At the r2SCAN+rVV10 level, PbBiO2Cl (space group I4mm, #107) shows a density ρ of 8.41 g/cm³, an energy above the lowest-energy combination of other phases of 9 meV/atom and an E_coh of 4.02 eV per atom. Experiment gives PbBiO2Cl (perite, Cmcm) a density of 8.24 g/cm³ (X-ray cell). According to DFT-PBEsol, ZrSc3N4 (space group Pm-3m) (remark: doubtful) has a density of electronic states g(E) within roughly 0.4 eV on either side of the Fermi level of 0.144 states/eV per atom. At the r2SCAN+rVV10 level, Tl2HgSe4 (space group I-4, #82) shows a ΔE_f of -0.24 eV per atom. According to rev-vdW-DF2, a sheet of Ni2P2As3F3 (space group Cm) (2 layers) has a cleaving energy of 0.20 J/m².